Computed values

## CoNiV2As4 (P-3m1)
PBEsol results
calculated energy gap: 0.00 eV

## Ca3VN3(010) covered by CuS(0001)
r²SCAN+rVV10 with HSE06 band edges results
remark: this method failed a lab check: a barrier's change between two metals on one substrate
Schottky barrier Φ_n: 1.46 eV
Schottky barrier Φ_p: 0.45 eV